SG4 run on Cu5NiSb2 in I4/mmm, no. 139 finished: volume = 13.8 Å³/atom
r2SCAN run on LaPt4In6 in I-42m, no. 121 finished: states at the Fermi level = 0.18 per eV per atom